{"compound": "TiTaC2", "space_group": "P4/mmm, #123", "method": "PBE", "unit cell volume (4 atoms) [Å³]": 43.01}
{"compound": "Cu2Au7", "space_group": "P-31m", "method": "r2SCAN", "unit cell volume [Å³]": 147.4, "number of formula units Z": 1}
{"compound": "Ti2SnB", "space_group": "R-3m, #166", "method": "r2SCAN", "unit cell volume (hexagonal axes, 24 atoms) [Å³]": 366.7}
{"compound": "Laves phase RbBi2", "method": "vdW-DF3-opt2", "unit cell volume (24 atoms) [Å³]": 872.4, "volume per atom [Å³]": 36.35}